Computed values

- Cd1 Na2 Se2 (space group P3m1): SOGGA unit cell volume 121.4 Å³, number of atoms in the cell 5
- Ni2PtZn5 (space group I4/mmm): DFT-r2SCAN volume of the unit cell 204.6 Å³, number of atoms in the cell 16, volume per atom 12.79 Å³
- V5Sb4 (space group I4/m): DFT-r2SCAN volume of the conventional unit cell 334.5 Å³, number of formula units Z 2
- N2 Ru1 Zr1 (space group P4/mmm): DFT-r2SCAN unit-cell volume 44.10 Å³, number of formula units Z 1
- alpha-LiGaO2 (space group R-3m): PET-OMat-S (machine-learned potential) cell volume (hexagonal axes, Z = 3) 110.0 Å³
- TaW2CuAl7 (space group Cm): PET-OMAD-S (machine-learned potential) unit-cell volume (22 atoms) 326.5 Å³
- B2NP (space group R3m): DFT (LDA) cell volume V (hexagonal axes) 102.7 Å³, number of atoms in the cell 12
- Br1 K1 O3 (space group R3m): DFT-PBEsol cell volume (hexagonal axes) 249.7 Å³, number of formula units Z 3, volume per atom 16.65 Å³